| formula | symmetry | theory | remark | result |
|---|---|---|---|---|
| L-Mg₂NF | - | DFT-r2SCAN | - | total magnetic moment 0.00 μB/formula unit |
| Ca3PI3 | I4132 | DFT-r2SCAN | - | magnetic moment 0.00 μB/formula unit |
| Fe5Co2Pd3 | P4/mmm | DFT-r2SCAN | another spin order may be lower | net magnetic moment 20.15 μB per formula unit |
| disodium dithionate | P321, #150 | DFT-r2SCAN | - | magnetic moment 0.00 μB per formula unit |
| calcium tantalum nitride CaTaN₂ | P6₃/mmc, #194 | DFT-r2SCAN | - | magnetic moment 0.59 μB/formula unit |
| europium dysprosium copper sulfide EuDyCuS₃ | Pnma, #62 | r²SCAN+rVV10 | 4f moments left out; the magnetic order is undecided | total magnetic moment per formula unit 0.00 μB |
| rubidium erbium zinc telluride RbErZnTe₃ | Cmcm, #63 | r²SCAN+rVV10 | 4f moments left out | magnetic moment 0.00 μB/formula unit |
| NH2BrO4 | P1 | r²SCAN+D4 | - | total magnetic moment 0.00 μB/formula unit |
| Sr2ZnGe2OS6 | P-421m | DFT-r2SCAN | - | magnetic moment 0.00 μB/formula unit |
| intermetallic NdRhIn₂ | Cmcm, #63 | DFT-PBEsol | other calculations of this phase find no net moment | magnetic moment 3.35 μB/formula unit |
| Rb8PbGe3S12 | Cm | r²SCAN+rVV10 | - | total spin moment 0.00 μB/formula unit |
| intermetallic Cr₈InGa | P4/m, #83 | AM05 | - | magnetic moment per formula unit 0.03 μB |
| half-Heusler TiPdSn | - | DFT-HSE06 | - | magnetic moment 0.00 μB/formula unit |
| W₄CrFePtCu | Pbcm, #57 | DFT-r2SCAN | the magnetic order is undecided | net magnetic moment per f.u. 1.10 μ_B |
| chromous iodide | Cmc2₁, #36 | rVV10 | other calculations of this phase find no net moment | net magnetic moment 4.00 μB/formula unit |
| Mo5Si3 | P63/mcm | DFT-r2SCAN | - | total magnetic moment per formula unit 0.00 μB |
| intermetallic SrAg₈Al₄ | I4/mmm, #139 | DFT-r2SCAN | - | magnetic moment 0.00 μB/formula unit |
| L12 CrPt₃ | Pm3̄m, #221 | revTPSS | - | total spin moment 2.7 μB per formula unit |
| intermetallic Ni₅PtBe₄ | P4/nmm, #129 | DFT-PBE | - | total spin moment 0.00 μB per formula unit |
| CsCl-type iron monoaluminide | - | DFT-PBE | other calculations of this phase find no net moment | magnetic moment per formula unit 0.69 μB |
| barium bismuth oxide Ba₅Bi₂O₂ | Pnma, #62 | r²SCAN+rVV10 | - | magnetic moment 0.00 μB/formula unit |
| intermetallic MgAg₇Zn₄ | Cmmm, #65 | DFT-r2SCAN | - | net magnetic moment 0.00 μB per formula unit |
| Ti2TaSi6 | Cmcm | DFT-r2SCAN | - | total magnetic moment 0.00 μB per formula unit |
| sodium nickel ruthenium oxide Na₂Ni₂RuO₆ | C2/m, #12 | r²SCAN+U | - | total magnetic moment 0.00 μB/formula unit |